DFT results

r2SCAN+rVV10 with HSE06 band edges run on LaSb(100)/BPO4(100) interface (remark: this method failed a lab check: a barrier's change between two metals on one substrate) finished: electron injection barrier = 1.52 eV, hole injection barrier = 8.12 eV
r2SCAN with HSE06 band edges run on Ge(001) contacted by NiP (remark: this method failed its lab check) finished: electron injection barrier = 0.56 eV, hole injection barrier = 0.09 eV
r2SCAN+rVV10 with HSE06 band edges run on Ti9Se2(010)/PtO2(100) interface (remark: this method failed a lab check: a barrier's change between two metals on one substrate) finished: electron injection barrier = 0.98 eV, hole injection barrier = 1.14 eV
r2SCAN+rVV10 with HSE06 band edges run on P213 CoSi(110) on Fm-3m BaF2(110), fit 2 (remark: this method failed a lab check: a barrier's change between two metals on one substrate) finished: electron injection barrier = 3.07 eV, hole injection barrier = 5.76 eV